Calculated properties

crystal  functional  remark  calculated E_gap (incl. tail states) [eV]
a-Si-Mg-Ti-Sc-O-N (cation ratio Si:Mg:Ti:Sc = 72:14:8:6, N/(N+O) = 0.23)  DFT-HSE06  a learned potential made the glass  3.139
a-Si-Y-O-N (cation ratio Si:Y = 79:21, N/(N+O) = 0.09)  DFT-r2SCAN  a learned potential made the glass  4.268
a-Si-Y-O-N (cation ratio Si:Y = 60:40, N/(N+O) = 0.14)  DFT-HSE06  a learned potential made the glass  4.789
a-Si-La-Al-O-N (cation ratio Si:La:Al = 72:23:5, N/(N+O) = 0.31)  DFT-HSE06  a learned potential made the glass  4.528